Simulation summary

* Ca4 Ir1 Sn12 (Im-3m): r2SCAN total spin moment 0.00 μB per formula unit
* In1 Na1 O8 W2 (P2/c): r2SCAN total spin moment 0.00 μB per formula unit
* Br1 Cl4 Cs2 I1 Ir1 (I4mm): PBEsol (remark: another spin order may be lower) total spin moment 0.93 μB per formula unit
* Br5 Mn1 Mo1 (C2/c): r2SCAN (remark: another spin order may be lower) total spin moment 2.00 μB per formula unit